Simulation summary

[r2SCAN meta-GGA] Ag1 Ga1 O2 (I-42d, tetragonal): unit-cell volume = 217.7 Å³, number of formula units Z = 4
[r2SCAN+D4] Li2 O1 (Pnma, orthorhombic): volume of the conventional unit cell (12 atoms) = 89.97 Å³, volume per atom = 7.498 Å³